Computed values

With optB86b-vdW, we obtain for A15 GaCr3 a unit cell volume of 94.80 Å³ and a number of atoms in the cell of 8. With DFT-HSE06, we obtain for the barium silver germanide BaAg2Ge3 (P6/mmm) a unit cell volume of 133.9 Å³, a number of atoms in the cell of 6 and a volume per atom of 22.32 Å³. Calculations on wurtzite AlN (P63mc) with DFT-PBE yield a unit cell volume (Z = 2) of 42.84 Å³ and a volume per atom of 10.71 Å³. Calculations on UMnCN (Pnma) with r2SCAN+rVV10 yield a unit cell volume of 185.4 Å³ and a number of formula units Z of 4. Calculations on Sn2Cd2SeTe3 (R3m) with MACE-MPA-0 (machine-learned potential) yield a unit cell volume (hexagonal axes) of 708.3 Å³ and a number of formula units Z of 3. Calculations on HfFe2Si2 (Pbcm) with DFT-r2SCAN yield a unit cell volume of 263.0 Å³ and a number of formula units Z of 4. With DFT-r2SCAN, we obtain for Ca2GeSi (Amm2) a unit cell volume of 193.2 Å³ and a number of formula units Z of 2. Calculations on BaSrCaFeO6 (P42/mmc) with DFT-PBEsol yield a unit cell volume (20 atoms) of 264.2 Å³. With DFT-PBEsol, we obtain for the ruthenium palladium titanium germanide RuPdTi2Ge4 (Pm) a unit cell volume of 126.3 Å³ and a number of atoms in the cell of 8. Calculations on the platinum zinc silicide PtZnSi2 (P-3m1) with DFT (LDA) yield a unit cell volume (Z = 1) of 63.93 Å³. Calculations on Ga4PAs2Sb (Cm) with DFT-PBE yield a unit cell volume (16 atoms) of 390.8 Å³ and a volume per atom of 24.42 Å³. With r2SCAN+rVV10, we obtain for intermetallic YAu2 (I4/mmm) a unit cell volume (6 atoms) of 123.1 Å³. With DFT-PBEsol, we obtain for AlGeSb (P-3m1) a unit cell volume of 164.9 Å³ and a number of formula units Z of 2. Calculations on Sn2Sb2Te5 (Cm) with B3LYP yield a unit cell volume of 697.2 Å³ and a number of atoms in the cell of 18. Calculations on the magnesium ruthenium phosphide Mg3Ru5P4 (Pm) with DFT-r2SCAN yield a unit cell volume (Z = 1) of 169.3 Å³. Calculations on intermetallic Mo7Ni (Im-3m) with PET-OMat-S (machine-learned potential) yield a unit cell volume of 243.4 Å³ and a number of formula units Z of 2. With r2SCAN+rVV10, we obtain for ZnCu2SiSe2S2 (C2) a unit cell volume (Z = 2) of 307.0 Å³. With SevenNet-0+D3(BJ) (machine-learned potential), we obtain for Sb6Se2Te7 (Cm) a unit cell volume (30 atoms) of 908.1 Å³ and a volume per atom of 30.27 Å³. With PBE+D3(BJ), we obtain for Sn2W2S7Se (Pm) a unit cell volume (12 atoms) of 248.2 Å³. With r2SCAN+rVV10, we obtain for C15 Co2Nb a unit cell volume of 308.6 Å³ and a number of formula units Z of 8. With DFT (LDA), we obtain for intermetallic Sr2AgAl (Amm2) a unit cell volume of 241.8 Å³, a number of formula units Z of 2 and a volume per atom of 30.22 Å³. With DFT-HSE06, we obtain for MoRu (P-6m2) a unit cell volume of 28.49 Å³ and a number of formula units Z of 1. With DFT-PBE, we obtain for CV2 (P-3m1) a unit cell volume (3 atoms) of 32.74 Å³. Calculations on Ga3PSb2 (P3m1) with PET-MAD-S 1.6 (machine-learned potential) yield a unit cell volume of 155.7 Å³, a number of atoms in the cell of 6 and a volume per atom of 25.94 Å³. With DFT-r2SCAN, we obtain for intermetallic CuAl2 (Pnma) a unit cell volume (12 atoms) of 174.8 Å³. Calculations on Ti3Mn (Immm) with vdW-DF2 yield a unit cell volume (Z = 2) of 127.2 Å³ and a volume per atom of 15.90 Å³. With PET-OMat-S (machine-learned potential), we obtain for intermetallic MnAg4ZnAl2 (P4/mmm) a unit cell volume (8 atoms) of 130.5 Å³ and a volume per atom of 16.31 Å³. With optB86b-vdW, we obtain for PSe2 (C2) a unit cell volume of 601.7 Å³ and a number of atoms in the cell of 24. With DFT-r2SCAN, we obtain for intermetallic Ti2FeAu (P4/mmm) a unit cell volume (4 atoms) of 61.32 Å³. With LAK, we obtain for hexagonal La2O2S a unit cell volume (Z = 1) of 102.2 Å³. Calculations on zinc-blende GaAs with RPBE yield a unit cell volume (Z = 4) of 197.4 Å³. Calculations on SrHfAs2O8 (P-3) with DFT-r2SCAN yield a unit cell volume of 180.1 Å³, a number of formula units Z of 1 and a volume per atom of 15.01 Å³.